Simulation summary

* GaMnFe2 [No. 139]: r2SCAN meta-GGA magnetization μ_0M (r2SCAN) 2.01 T, μ0H_a (r2SCAN, self-consistent) 0.6 T, upper bound on the magnetic energy product calculated self-consistently with r²SCAN 666 kJ/m³, magnetic hardness parameter κ (self-consistent r2SCAN) 0.38